r²SCAN + spin-orbit coupling gives electrons in BaSr(O2)2 [C2/m] a maximum S²σ/τ at 300 K of 31 ×10¹⁰ W/(m K² s), a maximum S²σ/τ at 600 K of 72 ×10¹⁰ W/(m K² s) and a maximum S²σ/τ at 900 K of 110 ×10¹⁰ W/(m K² s).
PET-MAD-S 1.6 (machine-learned potential) gives In2PbCl6 [R3] a bulk modulus of 12 GPa.
DFT (r2SCAN) gives Al₅Rh₂Ac [Immm, #71] a Drude plasma energy ħΩ_p of 4.79 eV, an RMS Fermi velocity of 6.52 ×10⁵ m/s, a ρ·λ of 14.7 ×10⁻¹⁶ Ω m², a lowest plasma frequency ωp of 3.53 eV, a largest principal value of ωp of 5.55 eV and a ρ0λ along the best axis of 10.9 ×10⁻¹⁶ Ω m².
DFT (r2SCAN) predicts that Hf(CN2)2 [Pbcn] has an ω_max of 2312 cm^-1, a first moment of the normalized phonon density of states of 606 cm^-1, a TD derived from the average phonon frequency of 1163 K, a largest phonon band gap of 679 cm^-1, a phonon zero-point energy EZP of 112.8 meV/atom and a specific heat at constant volume at 298 K of 0.433 J g⁻¹ K⁻¹.
DFT (r2SCAN) gives ScKP₂O₇ [P2₁/c, #14] a shear modulus μ of 32.4 GPa, an E of 78.2 GPa, a Poisson's ratio (μ) of 0.21, a crystal density of 2.74 g/cm^3, a modulus of hydrostatic compression of 42.1 GPa and a universal anisotropy index A^U of 1.2.
DFT (r2SCAN) gives Al₂ScB₆ [P6/mmm, #191] a bandwidth of hyperbolic dispersion of 0.29 eV, a chroma of 9, a CIELAB lightness of 74, an a* (CIE 1976 L*a*b*) of 0.00, a b* color value (+ yellow, − blue) of 9 and a lowest of the three principal plasma energies of 4.06 eV.
DFT (r2SCAN) predicts that NpAuSr₂S₅ [Cmc2₁, #36] has a Drude plasma energy ħΩ_p of 1.66 eV, an RMS Fermi velocity of 3.44 ×10⁵ m/s, a ρ·λ of 63.3 ×10⁻¹⁶ Ω m², a lowest plasma frequency ωp of 0.09 eV, a largest principal value of ωp of 2.49 eV and a ρ0λ along the best axis of 29.7 ×10⁻¹⁶ Ω m².
r²SCAN+rVV10 predicts that (N2H6)(BF4)2 [P-1] has a shear modulus μ of 14.2 GPa, an E of 37.4 GPa, a Poisson's ratio (μ) of 0.32, a crystal density of 2.27 g/cm^3, a modulus of hydrostatic compression of 31.6 GPa and a universal anisotropy index A^U of 2.5.
r²SCAN+D3(BJ) gives Pd₂SiS₆ [C2/m, #12] an energy at which optical absorption first reaches 10 per micrometre of 1.316 eV, an optical reflectance for 589 nm light of 48.31 %, a real part of the complex refractive index at 589 nm of 4.527, an Im(ñ) at 589 nm of 2.117, a real part of the complex refractive index at 193 nm of 1.958 and an Im(ñ) at 193 nm of 0.956.
r²SCAN with HSE06 band edges gives Li at the Zn position in BeZn₄S₅ [I-4m2, #119] (site 4e, (x, y, z) = (0, 0, 0.2), μ limit with the lowest defect E_form) (remark: further charges may be stable) a formation energy (EF = Eg/2) of -0.34 eV.
r²SCAN+rVV10 gives P-6m2 LiPd(10-10) on F-43m BeTe(110) a shortest nearest-neighbor distance across the interface of 2.29 Å and an interface dipole potential step ΔV of -0.09 eV.
r²SCAN+rVV10 with HSE06 band edges predicts that Fm-3m LiF(100) on R-3m NaScO2(10-14) has a valence band step from the substrate to the film of -3.54 eV and a conduction band step from the substrate to the film of 2.52 eV.
hybrid DFT (HSE06) gives a (110) slab of HgCu₂GeTeS₃ [Cm, #8] (half a layer of Hg termination above Te, from the bulk band edges) a surface electron affinity (EA) of 3.99 eV.
DFT (r2SCAN) predicts that Ca2YSbO6 [Pc] has an E_f of -2.93 eV/atom.
r²SCAN+rVV10 gives non-crystalline Ga₁₈Te₈₂ a mass per unit volume of 5.520 g/cm^3, an E of 20.748 GPa, an average CN of 2.707, an avg. bond length of 2.742 Å and a per-atom formation energy of -0.068 eV/atom.
hybrid DFT (HSE06) gives a complex of the O interstitial and substitutional Bi in diamond cubic Si [Fd-3m, #227] a net magnetic moment of the defect with charge +1 of 0 μ_B.